{"compound": "ScNb₅", "space_group": "Cmmm", "method": "r²SCAN", "abs. cross section per particle volume (small sphere in water, 400–700 nm) [μm²/μm³]": 16, "abs. cross section per particle volume (small sphere in water, 700–1350 nm) [μm²/μm³]": 2.9}
{"compound": "Zr2HfMoC4", "space_group": "P2/m", "method": "r²SCAN", "lattice parameter along the a axis [Å]": 5.621, "unit-cell edge length b [Å]": 3.245, "c-axis length [Å]": 5.621, "ρ_calc [g cm⁻³]": 8.659, "mean nearest-neighbour (NN) spacing [Å]": 2.268, "mean interatomic distance between hafnium and its 6 nearest neighbouring atoms [Å]": 2.283}
{"compound": "CrTeS", "space_group": "F4̄3m", "method": "r²SCAN", "magnetic moment per atom [μ_B/atom]": 0.00}
{"compound": "CsNaPtBi₂", "space_group": "Cmcm", "method": "r2SCAN+rVV10", "average Bader volume of Cs [Å^3]": 37.8, "average Bader volume of Na [Å^3]": 11.2, "average Bader volume of Pt [Å^3]": 28.6, "average Bader volume of Bi [Å^3]": 43.3}
{"compound": "Ta3Mo13", "space_group": "Amm2", "method": "r²SCAN", "D(EF) with spin-orbit interaction [per eV per atom]": 0.50}
{"compound": "ZrCd₃", "space_group": "Pm3̄m", "method": "r²SCAN", "R(450 nm) [%]": 37, "R(550 nm) [%]": 41, "R(633 nm) [%]": 42, "R(650 nm) [%]": 42}
{"compound": "lanthanum orthotellurate (La₂TeO₆)", "space_group": "P2₁2₁2₁", "method": "r²SCAN", "self-trapping energy of the electron polaron [eV]": 0.84, "separation between the self-trapped electron level and the bottom of the conduction band [eV]": 2.33, "electron self-trapping energy at a metal or metalloid site [eV]": 0.84}
{"compound": "MgScVO₄", "space_group": "C2/m", "method": "r2SCAN+U", "convex hull distance ΔE_hull [meV/atom]": 34, "ρ_calc [g cm⁻³]": 3.86}